Ba3Pd3Au2 in No. 63; r2SCAN; ρλ along the worst axis: 54.2 ×10⁻¹⁶ Ω m²
SrPtAuAl5 in No. 44; r2SCAN; ρλ along the worst axis: 19.8 ×10⁻¹⁶ Ω m²
Sr3Pd3Ga in No. 12; r2SCAN; ρλ along the worst axis: 47.2 ×10⁻¹⁶ Ω m²
ScAg2Ga in P63/mmc; r2SCAN; ρλ along the worst axis: 18.5 ×10⁻¹⁶ Ω m²
Sc3NiSi3 in No. 12; r2SCAN; ρλ along the worst axis: 31.8 ×10⁻¹⁶ Ω m²
Mg2Ag6Zn3 in No. 12; r2SCAN; ρλ along the worst axis: 12.4 ×10⁻¹⁶ Ω m²
Y3RuRh2 in No. 123; r2SCAN; ρλ along the worst axis: 14.8 ×10⁻¹⁶ Ω m²
Ca3Pt5Zn6 in Pmmn; r2SCAN; ρλ along the worst axis: 39.2 ×10⁻¹⁶ Ω m²
Sr2Pd6As3 in No. 189; r2SCAN; ρλ along the worst axis: 43.1 ×10⁻¹⁶ Ω m²
La2MgIn3 in No. 69; r2SCAN; ρλ along the worst axis: 34.7 ×10⁻¹⁶ Ω m²
Nb3Mo2Ru in Cmmm; r2SCAN; ρλ along the worst axis: 11.1 ×10⁻¹⁶ Ω m²
Ba2AuZn5 in No. 63; r2SCAN; ρλ along the worst axis: 38.7 ×10⁻¹⁶ Ω m²